Computed values

zinc blende GaAs [F4̄3m]
functional: GGA-PBEsol
unit cell volume: 184.3 Å³
number of atoms in the cell: 8

SnGe₅Se₁₂ [C2]
functional: MACE-MPA-0+D3(BJ) (machine-learned potential)
unit cell volume: 1030 Å³
number of atoms in the cell: 36

Tl6PuO12 [R-3]
functional: r²SCAN
unit cell volume (hexagonal axes): 819.1 Å³
number of atoms in the cell: 57

HfGeO₄ [P2/c]
functional: optB88-vdW
unit cell volume (Z = 2): 151.8 Å³
volume per atom: 12.65 Å³

GaInNi₄La₃ [Cm]
functional: PET-OMat-S (machine-learned potential)
unit cell volume: 372.6 Å³
number of atoms in the cell: 18

Cs2RbBr3 [P-3m1]
functional: r²SCAN
unit cell volume: 278.3 Å³
number of atoms in the cell: 6

In₂BaO₄ [R3̄m]
functional: vdW-DF2
unit cell volume (hexagonal axes): 401.3 Å³
number of formula units Z: 3

Al₃NiCu₂ [P4/mmm]
functional: HSE
unit cell volume (Z = 1): 76.00 Å³

AgLa₂LiO₂S₂ [P4̄m2]
functional: HSE12s
unit cell volume: 145.3 Å³
number of formula units Z: 1

In₆Ag₄Rb [P6̄m2]
functional: r²SCAN
unit cell volume (11 atoms): 267.2 Å³

Na₂RbCsS₂ [P4mm]
functional: DFT-LDA
unit cell volume: 161.7 Å³
number of atoms in the cell: 6
volume per atom: 26.95 Å³

Al₂TeS₄ [C2/m]
functional: rev-vdW-DF2
unit cell volume: 323.6 Å³
number of atoms in the cell: 14

Cu₂Ge₃O₈ [C2/m]
functional: revPBE0
remark: not the ground state
unit cell volume: 271.8 Å³
number of formula units Z: 2

Zn₁₂Th [I4/mmm]
functional: r²SCAN
unit cell volume (Z = 2): 404.3 Å³
volume per atom: 15.55 Å³

AlGa₂ [I4/mmm]
functional: PET-OMat-S (machine-learned potential)
unit cell volume: 109.0 Å³
number of formula units Z: 2
volume per atom: 18.16 Å³

Eu₃CaCl₄F₄ [P4mm]
functional: r²SCAN
unit cell volume: 226.6 Å³
number of atoms in the cell: 12

HfMo₂WTe₈ [Pm]
functional: rev-vdW-DF2
unit cell volume (12 atoms): 320.6 Å³

CdCu₂GeS₃Se [Cm]
functional: LC-ωPBE
unit cell volume (Z = 2): 320.3 Å³

VAgCaO₄ [Pnma]
functional: r2SCAN+U
unit cell volume (28 atoms): 388.4 Å³
volume per atom: 13.87 Å³

InLiRbCsH₆ [P3m1]
functional: PET-MAD-S 1.6 (machine-learned potential)
unit cell volume: 171.7 Å³
number of atoms in the cell: 10

NiCo₃C₂ [Pm]
functional: RPBE
unit cell volume (6 atoms): 56.81 Å³

Ga₂Sc₆O [Fm3̄m]
functional: r²SCAN
unit cell volume (36 atoms): 671.3 Å³

cubic TiPbO₃ [Pm3̄m]
functional: SevenNet-0 (machine-learned potential)
unit cell volume: 62.66 Å³
number of formula units Z: 1

MoCrSe6 [Fm-3m]
functional: GGA-PBE
unit cell volume (32 atoms): 926.4 Å³

Ge₂STe [Cm]
functional: PET-OMAD-S (machine-learned potential)
unit cell volume: 184.4 Å³
number of formula units Z: 2

polar orthorhombic ZrO₂
functional: GGA-PBEsol
unit cell volume: 134.6 Å³
number of atoms in the cell: 12

Mo₂Nb₂Se₅S [Pm]
functional: GFN1-xTB (tight binding)
unit cell volume: 187.8 Å³
number of atoms in the cell: 10

Sr4CaS5 [I4/mmm]
functional: PET-OMAD-S (machine-learned potential)
unit cell volume: 515.9 Å³
number of formula units Z: 2
volume per atom: 25.80 Å³

AlHgCuBr₆ [C2]
functional: r2SCAN+D4
unit cell volume: 549.2 Å³
number of formula units Z: 2

Zr2S3Se [Pm]
functional: vdW-DF-cx
unit cell volume: 138.1 Å³
number of formula units Z: 1

Li15Mn4O(PO4)3P4 [P-42m]
functional: HSE
unit cell volume (Z = 1): 471.1 Å³

Mg₂V₂O₈H₃ [P1]
functional: r2SCAN+D3
unit cell volume (15 atoms): 129.5 Å³